Computed values

According to HSE06, the (11-20) face of trigonal BaZn2F6 (No. 162) (top layer 2 F, then F, from the bulk band edges) has a surface electron affinity of 2.01 eV.